DFT results

- ZrPtIn (space group F-43m): SCAN+rVV10 electronic density of states near the Fermi level (within about 0.4 eV) 1.226 states/eV per atom
- β-Al₉Mn₃Si, dilute solid solution of molybdenum: r²SCAN (remark: it replaces Mn) ΔH_soln (at solute saturation) 0.87 eV, change in volume on solute incorporation 9.7 Å³ per solute atom, impurity magnetic moment 0.1 Bohr magnetons
- glassy Ta₂O₅–Bi₂O₃–TiO₂ (66.1 mol% Ta₂O₅, 12.5 mol% Bi₂O₃, 21.4 mol% TiO₂): r²SCAN+rVV10 (remark: a learned potential made the glass) Cahill-Watson-Pohl minimum thermal conductivity at T = 300 K 0.76 W/(m·K), Cahill-Pohl minimum thermal conductivity at high temperature 0.82 W/(m·K), P-wave velocity VP 4.02 km/s, transverse sound velocity vt 2.22 km/s
- IrLa₂MgO₆ (space group No. 148): r²SCAN CIELAB lightness L* 50, CIELAB a* -3, CIELAB b* -1, C* 3